When the Si dimer terminated by F on the left atom and H on the right at a strain of +0.5% is calculated with Quantum ESPRESSO (PBE, equivalent core), the ΔEB(Si 2p) of the left atom is 1.07 eV and the Si 2p XPS shift of the right-hand atom is 0.16 eV. When H3C–Si–CH2–Si–OCH3 dimers at +0.5% strain is calculated with VASP (PBE, half hole), the ΔEB(Si 2p) of the left atom is 0.49 eV. When the H3CO–Si(O)–Si–NH2 dimer reconstruction is calculated with VASP (PBE, initial state), the ΔEB(Si 2p) of the left atom is 0.70 eV and the Si 2p XPS shift of the right-hand atom is 0.18 eV.